r²SCAN predicts that Sc<sub>3</sub>AuZn<sub>2</sub> (P4/mmm) has an absorptive part of the interband relative permittivity at 0.5 eV of 45, an absorptive part of the interband relative permittivity at 0.75 eV of 32, an absorptive part of the interband relative permittivity at 1 eV of 19, an absorptive part of the interband relative permittivity at 1.25 eV of 15, an absorptive part of the interband relative permittivity at 1.5 eV of 16 and an absorptive part of the interband relative permittivity at 2 eV of 14.
r²SCAN predicts that Zr<sub>2</sub>Cu<sub>4</sub>Zn<sub>5</sub> (Fmmm) has an absorptive part of the interband relative permittivity at 3 eV of 11 and an absorptive part of the interband relative permittivity at 5 eV of 8.2.
r²SCAN gives Pd3Pt2Ag (P4/mmm) an absorptive part of the interband relative permittivity at 0.5 eV of 119, an absorptive part of the interband relative permittivity at 0.75 eV of 74, an absorptive part of the interband relative permittivity at 1 eV of 47, an absorptive part of the interband relative permittivity at 1.25 eV of 36, an absorptive part of the interband relative permittivity at 1.5 eV of 28 and an absorptive part of the interband relative permittivity at 2 eV of 18.
r²SCAN predicts that ScMgZrAl (F-43m) has an absorptive part of the interband relative permittivity at 0.5 eV of 45, an absorptive part of the interband relative permittivity at 0.75 eV of 35, an absorptive part of the interband relative permittivity at 1 eV of 36, an absorptive part of the interband relative permittivity at 1.25 eV of 30, an absorptive part of the interband relative permittivity at 1.5 eV of 28 and an absorptive part of the interband relative permittivity at 2 eV of 18.
r²SCAN predicts that Hf<sub>3</sub>ZrAl<sub>8</sub> (P3m1) has an absorptive part of the interband relative permittivity at 3 eV of 21 and an absorptive part of the interband relative permittivity at 5 eV of 10.
r²SCAN predicts that Cu<sub>2</sub>ZnInS<sub>4</sub> (I-42m) has an absorptive part of the interband relative permittivity at 3 eV of 2.1 and an absorptive part of the interband relative permittivity at 5 eV of 6.3.
r²SCAN+rVV10 predicts that Rb<sub>3</sub>Tl<sub>3</sub>As<sub>2</sub> (Cmcm) has an absorptive part of the interband relative permittivity at 0.5 eV of 8.3, an absorptive part of the interband relative permittivity at 0.75 eV of 11, an absorptive part of the interband relative permittivity at 1 eV of 6.9, an absorptive part of the interband relative permittivity at 1.25 eV of 6.0, an absorptive part of the interband relative permittivity at 1.5 eV of 6.6 and an absorptive part of the interband relative permittivity at 2 eV of 8.9.
r²SCAN predicts that Ag<sub>4</sub>Au<sub>3</sub>Ga (Immm) has an absorptive part of the interband relative permittivity at 0.5 eV of 82, an absorptive part of the interband relative permittivity at 0.75 eV of 41, an absorptive part of the interband relative permittivity at 1 eV of 20, an absorptive part of the interband relative permittivity at 1.25 eV of 18, an absorptive part of the interband relative permittivity at 1.5 eV of 13 and an absorptive part of the interband relative permittivity at 2 eV of 4.7.
r²SCAN gives RhZnGe (I4/mmm) an absorptive part of the interband relative permittivity at 0.5 eV of 45, an absorptive part of the interband relative permittivity at 0.75 eV of 29, an absorptive part of the interband relative permittivity at 1 eV of 21, an absorptive part of the interband relative permittivity at 1.25 eV of 19, an absorptive part of the interband relative permittivity at 1.5 eV of 17 and an absorptive part of the interband relative permittivity at 2 eV of 22.
r²SCAN predicts that Pd<sub>5</sub>GeP (P4/mmm) has an absorptive part of the interband relative permittivity at 0.5 eV of 28, an absorptive part of the interband relative permittivity at 0.75 eV of 25, an absorptive part of the interband relative permittivity at 1 eV of 40, an absorptive part of the interband relative permittivity at 1.25 eV of 31, an absorptive part of the interband relative permittivity at 1.5 eV of 30 and an absorptive part of the interband relative permittivity at 2 eV of 30.
r²SCAN gives WMo3 (P4/mmm) an absorptive part of the interband relative permittivity at 3 eV of 25 and an absorptive part of the interband relative permittivity at 5 eV of 25.
r²SCAN gives LaYC<sub>4</sub> (C2/m) an absorptive part of the interband relative permittivity at 3 eV of 1.4 and an absorptive part of the interband relative permittivity at 5 eV of 2.2.
r²SCAN gives YNiRh<sub>2</sub> (R-3m) an absorptive part of the interband relative permittivity at 3 eV of 16 and an absorptive part of the interband relative permittivity at 5 eV of 6.4.
r²SCAN gives PtAu<sub>2</sub>Zn (P4/mmm) an absorptive part of the interband relative permittivity at 0.5 eV of 68, an absorptive part of the interband relative permittivity at 0.75 eV of 37, an absorptive part of the interband relative permittivity at 1 eV of 28, an absorptive part of the interband relative permittivity at 1.25 eV of 32, an absorptive part of the interband relative permittivity at 1.5 eV of 30 and an absorptive part of the interband relative permittivity at 2 eV of 25.
r²SCAN predicts that Ca<sub>8</sub>PdGa<sub>2</sub> (C2/m) has an absorptive part of the interband relative permittivity at 0.5 eV of 46, an absorptive part of the interband relative permittivity at 0.75 eV of 40, an absorptive part of the interband relative permittivity at 1 eV of 35, an absorptive part of the interband relative permittivity at 1.25 eV of 24, an absorptive part of the interband relative permittivity at 1.5 eV of 19 and an absorptive part of the interband relative permittivity at 2 eV of 12.
r²SCAN gives ScPt<sub>2</sub>Ga<sub>2</sub> (P2<sub>1</sub>/m) an absorptive part of the interband relative permittivity at 3 eV of 13 and an absorptive part of the interband relative permittivity at 5 eV of 9.9.
r²SCAN predicts that Ag12Ga3Sn (P4/mmm) has an absorptive part of the interband relative permittivity at 0.5 eV of 72, an absorptive part of the interband relative permittivity at 0.75 eV of 33, an absorptive part of the interband relative permittivity at 1 eV of 39, an absorptive part of the interband relative permittivity at 1.25 eV of 23, an absorptive part of the interband relative permittivity at 1.5 eV of 12 and an absorptive part of the interband relative permittivity at 2 eV of 4.3.
r²SCAN predicts that Pd9Sn2Sb (P4/mmm) has an absorptive part of the interband relative permittivity at 3 eV of 11 and an absorptive part of the interband relative permittivity at 5 eV of 6.5.
r²SCAN gives Lu<sub>2</sub>Ta<sub>2</sub>O<sub>7</sub> (Fd-3m) an absorptive part of the interband relative permittivity at 3 eV of 0.07 and an absorptive part of the interband relative permittivity at 5 eV of 2.7.
r²SCAN gives La<sub>2</sub>Pt<sub>4</sub>Zn<sub>3</sub>Sn (P-4m2) an absorptive part of the interband relative permittivity at 0.5 eV of 91, an absorptive part of the interband relative permittivity at 0.75 eV of 59, an absorptive part of the interband relative permittivity at 1 eV of 48, an absorptive part of the interband relative permittivity at 1.25 eV of 28, an absorptive part of the interband relative permittivity at 1.5 eV of 19 and an absorptive part of the interband relative permittivity at 2 eV of 13.
r²SCAN gives MnFeAl<sub>2</sub> (Cmmm) an absorptive part of the interband relative permittivity at 3 eV of 15 and an absorptive part of the interband relative permittivity at 5 eV of 12.
r²SCAN gives Pd4Si (Cmmm) an absorptive part of the interband relative permittivity at 3 eV of 12 and an absorptive part of the interband relative permittivity at 5 eV of 5.7.
r²SCAN+rVV10 gives Ba<sub>6</sub>Bi<sub>2</sub>NS (Fm-3m) an absorptive part of the interband relative permittivity at 3 eV of 15 and an absorptive part of the interband relative permittivity at 5 eV of 4.0.
r²SCAN predicts that Mg<sub>14</sub>ZnAlO<sub>16</sub> (Pmmm) has an absorptive part of the interband relative permittivity at 3 eV of 0.21 and an absorptive part of the interband relative permittivity at 5 eV of 0.03.
r²SCAN+rVV10 gives Ba<sub>2</sub>La<sub>3</sub>Se<sub>6</sub> (C2/m) an absorptive part of the interband relative permittivity at 3 eV of 1.8 and an absorptive part of the interband relative permittivity at 5 eV of 5.2.
r²SCAN gives Hf3Zn5 (Cmcm) an absorptive part of the interband relative permittivity at 0.5 eV of 55, an absorptive part of the interband relative permittivity at 0.75 eV of 50, an absorptive part of the interband relative permittivity at 1 eV of 44, an absorptive part of the interband relative permittivity at 1.25 eV of 36, an absorptive part of the interband relative permittivity at 1.5 eV of 29 and an absorptive part of the interband relative permittivity at 2 eV of 14.
r²SCAN predicts that La2Pt3As (Fmmm) has an absorptive part of the interband relative permittivity at 0.5 eV of 32, an absorptive part of the interband relative permittivity at 0.75 eV of 38, an absorptive part of the interband relative permittivity at 1 eV of 38, an absorptive part of the interband relative permittivity at 1.25 eV of 33, an absorptive part of the interband relative permittivity at 1.5 eV of 25 and an absorptive part of the interband relative permittivity at 2 eV of 19.
r²SCAN gives CaMg2Zn2Sn2 (R-3m) an absorptive part of the interband relative permittivity at 0.5 eV of 1.7, an absorptive part of the interband relative permittivity at 0.75 eV of 9.1, an absorptive part of the interband relative permittivity at 1 eV of 31, an absorptive part of the interband relative permittivity at 1.25 eV of 32, an absorptive part of the interband relative permittivity at 1.5 eV of 34 and an absorptive part of the interband relative permittivity at 2 eV of 33.
r²SCAN gives NiZnBi (P2<sub>1</sub>/m) an absorptive part of the interband relative permittivity at 3 eV of 18 and an absorptive part of the interband relative permittivity at 5 eV of 7.7.
r²SCAN gives TiRuRhZn (F-43m) an absorptive part of the interband relative permittivity at 0.5 eV of 89, an absorptive part of the interband relative permittivity at 0.75 eV of 37, an absorptive part of the interband relative permittivity at 1 eV of 10, an absorptive part of the interband relative permittivity at 1.25 eV of 14, an absorptive part of the interband relative permittivity at 1.5 eV of 24 and an absorptive part of the interband relative permittivity at 2 eV of 20.
r²SCAN gives Ca<sub>5</sub>Pb<sub>3</sub> (P6<sub>3</sub>/mcm) an absorptive part of the interband relative permittivity at 3 eV of 9.9 and an absorptive part of the interband relative permittivity at 5 eV of 6.1.
r²SCAN gives Mg<sub>2</sub>PdGa (P2<sub>1</sub>/m) an absorptive part of the interband relative permittivity at 3 eV of 10 and an absorptive part of the interband relative permittivity at 5 eV of 4.0.